Calculated properties

Compound & Space group & Functional & Result & experiment \\
\hline
Ga2S3 & No. 14 & r2SCAN shifted to the HSE06 gap & refractive index n (λ → ∞) 2.26; clamped-ion dielectric permittivity ε(∞) 5.11; n(589 nm) 2.36; long-wavelength birefringence 0.107; Δn at 589 nm 0.123; Vd 18 & Ga2S3 (β, monoclinic, Cc): size of the birefringence 0.0239 (single crystal); Ga2S3 (γ, F-43m): electronic permittivity 5.8 (298 K, infrared reflectivity) \\
Lu2PoS2 & Immm & r2SCAN shifted to the HSE06 gap + spin-orbit coupling & refractive index n (λ → ∞) 2.70; clamped-ion dielectric permittivity ε(∞) 7.27; n(589 nm) 3.28; long-wavelength birefringence 0.434; Δn at 589 nm 1.004; direct optical absorption onset E_onset at 1 μm⁻¹ 2.19 eV & - \\
K3Ce2ZrSe6 & No. 12 & r2SCAN+rVV10 shifted to the HSE06 gap & refractive index n (λ → ∞) 2.62; clamped-ion dielectric permittivity ε(∞) 6.84; n(589 nm) 2.27; long-wavelength birefringence 0.541; Δn at 589 nm 0.450; direct optical absorption onset E_onset at 1 μm⁻¹ 0.70 eV & - \\
Ge7Si9 & P1 & r2SCAN shifted to the HSE06 gap & refractive index n (λ → ∞) 3.50; clamped-ion dielectric permittivity ε(∞) 12.2; n(589 nm) 4.10; long-wavelength birefringence 0.005; Δn at 589 nm 0.013; direct optical absorption onset E_onset at 1 μm⁻¹ 2.27 eV & - \\
Bi2TaO5F & No. 29 & r2SCAN shifted to the HSE06 gap & refractive index n (λ → ∞) 2.23; clamped-ion dielectric permittivity ε(∞) 4.96; n(589 nm) 2.29; long-wavelength birefringence 0.100; Δn at 589 nm 0.111; Vd 27 & - \\
Rb2B12H12 & No. 202 & r2SCAN shifted to the HSE06 gap & refractive index n (λ → ∞) 1.68; clamped-ion dielectric permittivity ε(∞) 2.81; n(589 nm) 1.70; Vd 42; direct optical absorption onset E_onset at 1 μm⁻¹ 7.23 eV; calculated energy difference ΔE (absorption onset minus band gap) 0.56 eV & - \\
Sr2YOsO6 & No. 14 & r2SCAN shifted to the HSE06 gap & refractive index n (λ → ∞) 2.13; clamped-ion dielectric permittivity ε(∞) 4.56; n(589 nm) 2.26; long-wavelength birefringence 0.038; Δn at 589 nm 0.080; direct optical absorption onset E_onset at 1 μm⁻¹ 2.80 eV & - \\
beta-As2Te3 & - & r2SCAN+rVV10 shifted to the HSE06 gap & refractive index n (λ → ∞) 6.92; clamped-ion dielectric permittivity ε(∞) 48.0; n(589 nm) 5.40; long-wavelength birefringence 0.729; Δn at 589 nm 1.001; direct optical absorption onset E_onset at 1 μm⁻¹ 0.64 eV & As2Te3 (phase not stated): refractive index 3.8 (film, wavelength 1-8 um) \\
BaVSe3 & P21/m & r2SCAN+rVV10 shifted to the HSE06 gap & refractive index n (λ → ∞) 2.99; clamped-ion dielectric permittivity ε(∞) 8.95; n(589 nm) 3.44; long-wavelength birefringence 0.448; Δn at 589 nm 0.504; direct optical absorption onset E_onset at 1 μm⁻¹ 1.26 eV & - \\
SrLuCuTe3 & Cmcm & r2SCAN+rVV10 shifted to the HSE06 gap & refractive index n (λ → ∞) 2.86; clamped-ion dielectric permittivity ε(∞) 8.20; n(589 nm) 3.25; long-wavelength birefringence 0.073; Δn at 589 nm 0.030; direct optical absorption onset E_onset at 1 μm⁻¹ 1.99 eV & - \\
Rb2CuSbCl6 & No. 225 & r2SCAN+rVV10 shifted to the HSE06 gap & refractive index n (λ → ∞) 2.23; clamped-ion dielectric permittivity ε(∞) 4.96; n(589 nm) 2.51; direct optical absorption onset E_onset at 1 μm⁻¹ 2.85 eV; calculated energy difference ΔE (absorption onset minus band gap) 1.22 eV; direct optical absorption onset E_onset at 10 μm⁻¹ 2.85 eV & - \\
C15H8F2O & No. 31 & r2SCAN+rVV10 shifted to the HSE06 gap & refractive index n (λ → ∞) 1.82; clamped-ion dielectric permittivity ε(∞) 3.31; n(589 nm) 1.90; long-wavelength birefringence 0.501; Δn at 589 nm 0.614; Vd 14 & - \\